PET-OMat-S (machine-learned potential) run on rhombohedral CaNi₂Ga intermetallic in No. 166 finished: cell volume (hexagonal axes, Z = 3) = 216.4 Å³
DFT-PBEsol run on trigonal ZrSrSO₆ in No. 149 finished: cell volume (9 atoms) = 116.6 Å³
DFT-PBEsol run on tetragonal ordered NaAl₀.₅Ga₀.₅S₂ in No. 82 finished: cell volume (16 atoms) = 356.7 Å³
MACE-MPA-0 (machine-learned potential) run on hexagonal Gd₂O₃ finished: cell volume (5 atoms) = 72.17 Å³
Stillinger-Weber (force field) run on Hg6S5Se in R3m finished: cell volume (hexagonal axes) = 921.3 Å³, number of formula units Z = 3
r²SCAN+rVV10 run on AsS in C2/m finished: cell volume = 194.6 Å³, number of atoms in the cell = 8
MS-PBEl run on tetragonal neptunium iridium silicide NpIr₂Si₂ in No. 129 (remark: not the ground state) finished: cell volume = 164.6 Å³, number of formula units Z = 2
DFT-r2SCAN run on Cu finished: cell volume (4 atoms) = 45.76 Å³
SevenNet-l3i5 (machine-learned potential) run on ordered Hf₀.₅Zr₀.₅O₂ in No. 59 finished: cell volume (12 atoms) = 138.1 Å³
DFT-PBEsol run on CuAu-ordered GaP₀.₅As₀.₅ in No. 115 finished: cell volume (4 atoms) = 85.33 Å³, volume per atom = 21.33 Å³
MACE-MPA-0 (machine-learned potential) run on monoclinic ordered W₀.₄Mo₀.₆ in No. 12 finished: cell volume (10 atoms) = 158.3 Å³
r²SCAN+rVV10 run on CoTaTe2 in Pmna finished: cell volume (16 atoms) = 361.0 Å³